First-principles data

FeIrRu in Imm2 by r2SCAN => unit cell volume (Z = 2) 79.74 Å³
AuLiP<sub>2</sub>Sr<sub>2</sub> in P-6m2 by r2SCAN+rVV10 => unit cell volume (Z = 1) 135.5 Å³
BiNaO<sub>6</sub>Ti<sub>2</sub> in R3 by PET-MAD-S 1.6 (machine-learned potential) => unit cell volume (hexagonal axes) 352.7 Å³, number of atoms in the cell 30, volume per atom 11.76 Å³
W2P3 in C2/m by r2SCAN => unit cell volume 311.2 Å³, number of formula units Z 4, volume per atom 15.56 Å³
Cr<sub>3</sub>Ge<sub>2</sub>W<sub>3</sub> in R32 by PBEsol => unit cell volume (hexagonal axes) 322.5 Å³, number of formula units Z 3
Fe<sub>2</sub>Mn<sub>2</sub>Ni<sub>5</sub>Pt<sub>4</sub> in Cm by r2SCAN => unit cell volume 336.1 Å³, number of atoms in the cell 26
MoO<sub>6</sub>Sr<sub>2</sub>Zn in P2<sub>1</sub>/c by r2SCAN => unit cell volume (20 atoms) 248.4 Å³, volume per atom 12.42 Å³
MgTeO4 in P21/c by r2SCAN => unit cell volume (12 atoms) 133.8 Å³
SrCF in C2/m by LDA => unit cell volume 198.7 Å³, number of formula units Z 4, volume per atom 16.56 Å³
Cd<sub>3</sub>InLa<sub>6</sub> in Pmm2 by r2SCAN => unit cell volume (10 atoms) 318.6 Å³
KNb<sub>3</sub>O<sub>12</sub>Se<sub>2</sub> in R32 by r2SCANh => unit cell volume (hexagonal axes) 822.4 Å³, number of formula units Z 3
HfIrTaTi<sub>3</sub> in R3m by HSE06 => unit cell volume (hexagonal axes, Z = 3) 311.4 Å³
AgBO<sub>2</sub> in I-42d by HSE06 => unit cell volume (Z = 4) 147.4 Å³
Pb<sub>2</sub>SSn<sub>2</sub>Te<sub>3</sub> in C2/m by vdW-DF3-opt1 => unit cell volume 491.1 Å³, number of atoms in the cell 16
YFe2BSi in I4mm by PBEsol (remark: doubtful: it relaxed to a cell whose proportions differ from the given one's by over 8%) => unit cell volume (10 atoms) 128.4 Å³
monoclinic Nd<sub>2</sub>O<sub>7</sub>Ti<sub>2</sub> in P2<sub>1</sub> by r2SCAN+rVV10 => unit cell volume (Z = 4) 540.3 Å³, volume per atom 12.28 Å³
Co<sub>3</sub>Si in Fm-3m by r2SCAN => unit cell volume (Z = 4) 170.2 Å³
FeMnPt<sub>6</sub> in P4/mmm by PET-OMat-S (machine-learned potential) => unit cell volume (Z = 1) 120.2 Å³
CdSe<sub>4</sub>TeZn<sub>4</sub> in Imm2 by r2SCAN => unit cell volume 499.5 Å³, number of formula units Z 2, volume per atom 24.98 Å³
La<sub>4</sub>N<sub>2</sub>O<sub>3</sub> in C2/m by HSE06 => unit cell volume 345.7 Å³, number of formula units Z 2
Cu<sub>2</sub>MgO<sub>4</sub>Ti in C2/m by r2SCAN => unit cell volume (Z = 2) 181.0 Å³
Pb<sub>2</sub>Y in I4<sub>1</sub>/amd by r2SCAN => unit cell volume (12 atoms) 374.5 Å³, volume per atom 31.21 Å³
Ba<sub>4</sub>Fe<sub>4</sub>O<sub>9</sub> in Fmmm by r2SCAN => unit cell volume 1040 Å³, number of atoms in the cell 68
Ag<sub>2</sub>AuSb in P4/mmm by r2SCAN => unit cell volume 77.28 Å³, number of atoms in the cell 4, volume per atom 19.32 Å³